Simulation summary

LaPd₃ on an AlN(0001) substrate | r2SCAN with HSE06 band edges (remark: this method failed its lab check) | Schottky barrier height for electrons 2.73 eV | Schottky barrier height for holes 2.88 eV
zinc substitution for indium at the TiN(001)/InP(001) interface, 1.43×10¹⁴ per cm² | HSE06 (remark: a nearly equal site gives another shift; the Fermi level reaches a band edge; an idealized interface; the same calculation in r2SCAN failed its lab check on Si and Ge) | electron Schottky barrier height 0.75 eV | SBH for holes 0.60 eV
cubic YP(100) on top of InSe(0001) [P6₃/mmc] | r2SCAN+rVV10 with HSE06 band edges (remark: this method failed a lab check: a barrier's change between two metals on one substrate) | Schottky barrier height for electrons -0.277 eV | Schottky barrier height for holes 1.40 eV
face-centered cubic Au(111) on top of rhombohedral RbLaS₂(10-14), lattice match 2 | r2SCAN+rVV10 with HSE06 band edges (remark: this method failed a lab check: a barrier's change between two metals on one substrate) | Schottky barrier height for electrons 1.47 eV | Schottky barrier height for holes 1.96 eV
Fm-3m Au(111) on P63/mmc WS2(0001) | r2SCAN+rVV10 with HSE06 band edges (remark: this method failed a lab check: a barrier's change between two metals on one substrate) | Schottky barrier height for electrons 0.800 eV | Schottky barrier height for holes 0.704 eV
cubic LaNi₂(100) on top of hexagonal ZnO(10-10) | r2SCAN+rVV10 with HSE06 band edges (remark: this method failed a lab check: a barrier's change between two metals on one substrate) | Schottky barrier height for electrons -0.184 eV | Schottky barrier height for holes 2.71 eV
YSi on a Si(111) substrate, with interfacial C | r2SCAN with HSE06 band edges (remark: this method failed its lab check) | Schottky barrier height for electrons 0.39 eV | Schottky barrier height for holes 0.73 eV
HfGa2 on GaAs(001) | r2SCAN with HSE06 band edges (remark: this method failed its lab check) | Schottky barrier height for electrons 0.47 eV | Schottky barrier height for holes 0.75 eV
hexagonal WC(10-10) on top of monoclinic ScTaO₄(110), lattice match 2 | r2SCAN+rVV10 with HSE06 band edges (remark: this method failed a lab check: a barrier's change between two metals on one substrate) | Schottky barrier height for electrons 2.64 eV | Schottky barrier height for holes 3.16 eV
Ag on an InGaAs₂(001) substrate | r2SCAN with HSE06 band edges (remark: this method failed a lab check: a barrier's change between two contacts on one III–V crystal; this method failed a lab check: a barrier's change between two nitrides or other such compounds on Si or Ge) | Schottky barrier height for electrons 0.0582 eV | Schottky barrier height for holes 0.461 eV
P-3m1 PtSe2(0001) on I4/mmm Ba2PbO4(101) | r2SCAN+rVV10 with HSE06 band edges (remark: this method failed a lab check: a barrier's change between two metals on one substrate) | Schottky barrier height for electrons 0.545 eV | Schottky barrier height for holes 1.86 eV
Cmcm Y3Ge4(001) on P63/mmc CaIn2P2(0001) | r2SCAN+rVV10 with HSE06 band edges (remark: this method failed a lab check: a barrier's change between two metals on one substrate) | Schottky barrier height for electrons 0.824 eV | Schottky barrier height for holes 0.317 eV
Ti3Pt5 on AlN(000-1) | r2SCAN with HSE06 band edges (remark: this method failed its lab check) | Schottky barrier height for electrons 2.58 eV | Schottky barrier height for holes 3.03 eV
cubic FeRh(110) on top of hexagonal Al₅C₃N(0001) | r2SCAN+rVV10 with HSE06 band edges (remark: this method failed a lab check: a barrier's change between two metals on one substrate) | Schottky barrier height for electrons 0.91 eV | Schottky barrier height for holes 1.39 eV
ScNi₂ on a GaN(0001) substrate | r2SCAN with HSE06 band edges (remark: this method failed its lab check) | Schottky barrier height for electrons -0.35 eV | Schottky barrier height for holes 3.50 eV
Pmmn RuB2(110) on R-3m RbHoO2(10-11) | r2SCAN+rVV10 with HSE06 band edges (remark: this method failed a lab check: a barrier's change between two metals on one substrate; 4f levels left out) | Schottky barrier height for electrons 3.59 eV | Schottky barrier height for holes 1.48 eV
cubic Ir(111) on top of rhombohedral SrZrN₂(10-14) | r2SCAN+rVV10 with HSE06 band edges (remark: this method failed a lab check: a barrier's change between two metals on one substrate) | Schottky barrier height for electrons 0.170 eV | Schottky barrier height for holes 0.977 eV
monolayer phosphorene contacted by NbC(100) | r2SCAN+rVV10 with HSE06 band edges (remark: this method failed a lab check: a barrier's change between two contacts, against spectra) | Schottky barrier height for electrons 0.180 eV | Schottky barrier height for holes 1.34 eV
A15 W(100) on top of SiC(100) [F-43m] | r2SCAN+rVV10 with HSE06 band edges (remark: this method failed a lab check: a barrier's change between two metals on one substrate) | Schottky barrier height for electrons 0.461 eV | Schottky barrier height for holes 1.76 eV; vs observed: W on SiC: Schottky barrier for holes = 1.89 eV (p-type, CVD W); W on SiC (4H): Schottky barrier for electrons = 1.17 eV (film, (0001) face, n-type, as deposited, I-V)
body-centered cubic Nb(110) on top of orthorhombic CuSbS₂(001) | r2SCAN+rVV10 with HSE06 band edges (remark: this method failed a lab check: a barrier's change between two metals on one substrate) | Schottky barrier height for electrons 0.907 eV | Schottky barrier height for holes 0.732 eV
TaN on a Cd₂SeTe(110) substrate | r2SCAN with HSE06 band edges (remark: this method failed a lab check: a barrier's change between two contacts on one III–V crystal; this method failed a lab check: a barrier's change between two nitrides or other such compounds on Si or Ge) | Schottky barrier height for electrons -0.0297 eV | Schottky barrier height for holes 1.13 eV
Sr-terminated SrHfO₃(010) (orthorhombic perovskite structure)–TiAl(101) interface | r2SCAN+rVV10 with HSE06 band edges | Schottky barrier height for electrons 1.17 eV
ScSi on a Si(001) substrate, with interfacial Sn | r2SCAN with HSE06 band edges (remark: this method failed its lab check) | Schottky barrier height for electrons 0.27 eV | Schottky barrier height for holes 0.85 eV
CaF₂(110) (fluorite structure)–Ag(111) interface | r2SCAN+rVV10 with HSE06 band edges | Schottky barrier height for electrons 4.55 eV
Ti₃Pd₅ on a ZnO(10-10) substrate | r2SCAN with HSE06 band edges (remark: this method failed its lab check) | Schottky barrier height for electrons -0.35 eV | Schottky barrier height for holes 2.85 eV
H-phase Ti₂AlN(0001) on top of rhombohedral KTbS₂(0001) | r2SCAN+rVV10 with HSE06 band edges (remark: this method failed a lab check: a barrier's change between two metals on one substrate; 4f levels left out) | Schottky barrier height for electrons 2.88 eV | Schottky barrier height for holes 0.26 eV
tetragonal Ta₂Si(112) on top of orthorhombic CsCuO(110) | r2SCAN+rVV10 with HSE06 band edges (remark: this method failed a lab check: a barrier's change between two metals on one substrate) | Schottky barrier height for electrons 1.22 eV | Schottky barrier height for holes 0.96 eV
Y₂SiO₅(001) (X2 oxyorthosilicate structure)–Pd(111) interface | r2SCAN+rVV10 with HSE06 band edges | Schottky barrier height for electrons 3.97 eV
P63/mmc Ru(10-10) on R-3c CaCO3(10-14) | r2SCAN+rVV10 with HSE06 band edges (remark: this method failed a lab check: a barrier's change between two metals on one substrate) | Schottky barrier height for electrons 3.41 eV | Schottky barrier height for holes 3.72 eV
monolayer MoTe2 on HfSiS | r2SCAN+rVV10 with HSE06 band edges (remark: this method failed a lab check: a barrier's change between two contacts, against spectra) | Schottky barrier height for electrons 1.001 eV | Schottky barrier height for holes 0.375 eV
tetragonal FePd(101) on top of zircon-type TaBO₄(110) | r2SCAN+rVV10 with HSE06 band edges (remark: this method failed a lab check: a barrier's change between two metals on one substrate) | Schottky barrier height for electrons 1.14 eV | Schottky barrier height for holes 4.15 eV
La₄Rh₃ on an InGaAs₂(001) substrate | r2SCAN with HSE06 band edges (remark: this method failed its lab check) | Schottky barrier height for electrons -0.48 eV | Schottky barrier height for holes 1.00 eV